DFT results

When Zr$_{Y}$ in AlB$_6$O$_{18}$Sr$_6$Y (R$\bar{3}$) is calculated with HSE06, the ε(+1/0) − E$_v$ is 5.23 eV, the E$_c$ − ε(+1/0) is 1.59 eV, the ε(0/-1) − E$_v$ is 6.04 eV, the E$_c$ − ε(0/-1) is 0.79 eV, the ε(-1/-2) − E$_v$ is 6.15 eV and the E$_c$ − ε(-1/-2) is 0.67 eV.

We ran HSE06 on v$_{O}$ in double perovskite strontium yttrium tantalate (atomic position 4e: 0.18, 0.02, 0.27) (remark: further charges may be stable) and found that its ε(+2/+1) − E$_v$ is 3.54 eV, its E$_c$ − ε(+2/+1) is 1.93 eV, its ε(+1/0) − E$_v$ is 4.42 eV and its E$_c$ − ε(+1/0) is 1.05 eV.

We ran r²SCAN with HSE06 band edges on interstitial H in ZnP4 (P41212) and found that its ε(+1/-1) − E$_v$ is 1.10 eV and its E$_c$ − ε(+1/-1) is 0.46 eV.

When the v$_{N}$–v$_{Si}$ center in sinoite (disilicon dinitride oxide) is calculated with PBE0 (remark: v_N–v_Si can rearrange into a lower defect), the ε(+2/+1) − E$_v$ is 0.79 eV and the ε(+1/0) − E$_v$ is 1.34 eV.

When Co on Zn's site in ZnP2S6 (C2/c) is calculated with r²SCAN with HSE06 band edges (remark: further charges may be stable), the ε(+1/0) − E$_v$ is 0.45 eV, the E$_c$ − ε(+1/0) is 2.59 eV, the ε(0/-1) − E$_v$ is 2.15 eV, the E$_c$ − ε(0/-1) is 0.89 eV, the ε(-1/-3) − E$_v$ is 2.32 eV and the E$_c$ − ε(-1/-3) is 0.73 eV.

When S on P's site in Li4SrP2 (R-3m) is calculated with HSE06, the ε(+1/0) − E$_v$ is 1.62 eV and the E$_c$ − ε(+1/0) is 0.03 eV.

We ran r²SCAN with HSE06 band edges on Co$_{Zr}$ in CaO$_6$Y$_2$Zr (R3) (remark: further charges may be stable) and found that its ε(+2/+1) − E$_v$ is 0.81 eV, its E$_c$ − ε(+2/+1) is 5.42 eV, its ε(+1/0) − E$_v$ is 1.38 eV, its E$_c$ − ε(+1/0) is 4.85 eV, its ε(0/-1) − E$_v$ is 2.32 eV and its E$_c$ − ε(0/-1) is 3.91 eV.

We ran HSE06 on P on S's site in rock-salt MgS (Fm-3m) and found that its ε(+3/+1) − E$_v$ is 0.73 eV, its E$_c$ − ε(+3/+1) is 3.08 eV, its ε(+1/0) − E$_v$ is 0.89 eV, its E$_c$ − ε(+1/0) is 2.92 eV, its ε(0/-1) − E$_v$ is 1.26 eV and its E$_c$ − ε(0/-1) is 2.55 eV.

We ran r²SCAN with HSE06 band edges on Sn on Bi's site in Bi25GaO39 (P1) (site 1a at 0.25 0.07 0.58) and found that its ε(+1/-1) − E$_v$ is 1.75 eV and its E$_c$ − ε(+1/-1) is 1.67 eV.

We ran r²SCAN with HSE06 band edges on v$_{F}$ in F$_2$La$_3$NbO$_4$Se$_2$ (Pnma) (Wyckoff site 4c, atomic coordinates 0.06, 0.25, 0.83) (remark: further charges may be stable; By its imaginary polar vibration the perfect crystal would distort at 0 K, and these numbers are for the undistorted form) and found that its ε(+1/0) − E$_v$ is 2.14 eV and its E$_c$ − ε(+1/0) is 0.52 eV.

We ran HSE06 on N$_{O}$ in Ca$_2$O$_4$Pd (Pbam) (at (x, y, z) = (0.21, 0.05, 0), Wyckoff 4g) and found that its ε(0/-1) − E$_v$ is 1.88 eV and its E$_c$ − ε(0/-1) is 0.56 eV.

We ran r2SCAN on the v$_{N}$–H$_{i}$ center in c-boron nitride (remark: v_N–H_i(-1) can rearrange into a lower defect; v_N–H_i can rearrange into a lower defect) and found that its ε(0/-1) − E$_v$ is 4.46 eV.

We ran r²SCAN with HSE06 band edges on S$_{As}$ in orthorhombic zinc monoarsenide and found that its ε(+1/-1) − E$_v$ is 0.57 eV and its E$_c$ − ε(+1/-1) is 0.34 eV.

We ran DD-RSH-CAM on N$_{Si}$ in Ca$_3$OSi (Imma) and found that its ε(+1/0) − E$_v$ is 0.39 eV and its E$_c$ − ε(+1/0) is 0.11 eV.

We ran r²SCAN with HSE06 band edges on substitutional vanadium on the titanium site in rutile titanium(IV) oxide (P4$_2$/mnm) and found that its ε(+1/0) − E$_v$ is 1.82 eV, its E$_c$ − ε(+1/0) is 1.56 eV, its ε(0/-1) − E$_v$ is 2.31 eV, its E$_c$ − ε(0/-1) is 1.07 eV, its ε(-1/-2) − E$_v$ is 2.86 eV and its E$_c$ − ε(-1/-2) is 0.52 eV.

When Zr$_{In}$ in beta-diindium trisulfide (Wyck. 16h, x/a = 0, y/b = 0.02, z/c = 0.67) is calculated with r²SCAN with HSE06 band edges (remark: further charges may be stable), the ε(+1/0) − E$_v$ is 1.85 eV and the E$_c$ − ε(+1/0) is 0.02 eV.

We ran r2SCAN on the B$_{C}$–Ge$_{C}$ center in diamond (carbon) and found that its ε(+1/0) − E$_v$ is 0.07 eV and its ε(0/-1) − E$_v$ is 1.15 eV.

We ran HSE06 on S$_{O}$ in a-O-Hf-Si-N (18.2 at.% Hf, 18.2 at.% Si and 18.2 at.% N, balance O) (site-averaged) (remark: this method failed its lab check in oxides; a learned potential made the glass; the carrier often lies away from the defect) and found that its ε(0/-1) − E$_v$ is 3.82 eV, its E$_c$ − ε(0/-1) is 0.56 eV, its ε(+2/0) − E$_v$ is 1.17 eV and its E$_c$ − ε(+2/0) is 3.22 eV.

We ran r²SCAN with HSE06 band edges on v$_{O}$ in Ca$_3$WO$_6$ (tricalcium tungstate) (P2$_1$/c) (atomic position 4e: 0.17, 0.18, 0.45) (remark: further charges may be stable) and found that its ε(+2/+1) − E$_v$ is 3.78 eV, its E$_c$ − ε(+2/+1) is 0.90 eV, its ε(+1/0) − E$_v$ is 4.06 eV and its E$_c$ − ε(+1/0) is 0.62 eV.

We ran r²SCAN with HSE06 band edges on N$_{O}$ in BO$_3$PSr$_3$ (P6$_3$/mmc) (remark: further charges may be stable) and found that its ε(0/-1) − E$_v$ is 1.07 eV and its E$_c$ − ε(0/-1) is 1.84 eV.

We ran DD-RSH-CAM on Mn on Cu's site in chalcopyrite CuAlS2 (I-42d) and found that its ε(+1/0) − E$_v$ is 3.75 eV and its E$_c$ − ε(+1/0) is 0.20 eV.

When S$_{Cl}$ in Ca$_2$ClO$_4$V (Pbcm) is calculated with r²SCAN with HSE06 band edges, the ε(+3/+2) − E$_v$ is 0.71 eV, the E$_c$ − ε(+3/+2) is 4.22 eV, the ε(+2/+1) − E$_v$ is 1.06 eV, the E$_c$ − ε(+2/+1) is 3.87 eV, the ε(+1/0) − E$_v$ is 1.75 eV and the E$_c$ − ε(+1/0) is 3.19 eV.

When Li$_{i}$ in Y$_2$Te$_3$ (diyttrium tritelluride) (R$\bar{3}$m) is calculated with HSE06, the ε(+1/0) − E$_v$ is 1.47 eV and the E$_c$ − ε(+1/0) is 0.04 eV.

When interstitial Mg in SrMg2S3 (P-3m1) is calculated with HSE06 (remark: further charges may be stable), the ε(+2/+1) − E$_v$ is 3.42 eV, the E$_c$ − ε(+2/+1) is 0.12 eV, the ε(+1/0) − E$_v$ is 3.50 eV and the E$_c$ − ε(+1/0) is 0.03 eV.

When O$_{i}$ in Ba$_2$GaNbO$_6$ (Fm$\bar{3}$m) is calculated with HSE06, the ε(+1/0) − E$_v$ is 0.77 eV, the E$_c$ − ε(+1/0) is 4.04 eV, the ε(0/-2) − E$_v$ is 3.31 eV and the E$_c$ − ε(0/-2) is 1.50 eV.

When O$_{As}$ in chalcopyrite-ordered As$_2$GaIn is calculated with r²SCAN+rVV10 with HSE06 band edges (remark: further charges may be stable), the ε(+1/-1) − E$_v$ is 0.63 eV and the E$_c$ − ε(+1/-1) is 0.23 eV.

When S$_{i}$ in B1 calcium monosulfide is calculated with DD-RSH-CAM, the ε(+2/+1) − E$_v$ is 0.22 eV, the E$_c$ − ε(+2/+1) is 4.01 eV, the ε(+1/0) − E$_v$ is 0.80 eV, the E$_c$ − ε(+1/0) is 3.43 eV, the ε(0/-2) − E$_v$ is 4.11 eV and the E$_c$ − ε(0/-2) is 0.11 eV.

We ran HSE06 on Al$_{Mg}$ in CaMgSi (calcium magnesium silicide) (Pnma) and found that its ε(+1/0) − E$_v$ is 0.28 eV and its E$_c$ − ε(+1/0) is 0.01 eV.

We ran r²SCAN with HSE06 band edges on Nd$_{Ti}$ in Nd$_2$O$_5$S$_2$Ti$_2$ (I4/mmm) (remark: 4f levels left out) and found that its ε(0/-1) − E$_v$ is 0.00 eV and its E$_c$ − ε(0/-1) is 2.03 eV.

We ran r²SCAN with HSE06 band edges on v$_{S}$ in cubic AgIn$_5$S$_8$ (atomic position 16e: 0.87, 0.87, 0.87) (remark: further charges may be stable) and found that its ε(+2/+1) − E$_v$ is 0.90 eV, its E$_c$ − ε(+2/+1) is 0.05 eV, its ε(+1/0) − E$_v$ is 0.94 eV and its E$_c$ − ε(+1/0) is 0.01 eV.

When the C$_{Al}$–Ti$_{Al}$ center in α-aluminum(III) oxide is calculated with r2SCAN (remark: C_Al–Ti_Al(0) has rearranged away from the named sites; C_Al–Ti_Al(-1) has rearranged away from the named sites), the ε(0/-1) − E$_v$ is 4.55 eV.

When Si$_{Ga}$ in half-Heusler GaPtTa is calculated with r²SCAN with HSE06 band edges (remark: further charges may be stable), the ε(+1/0) − E$_v$ is 1.62 eV and the E$_c$ − ε(+1/0) is 0.01 eV.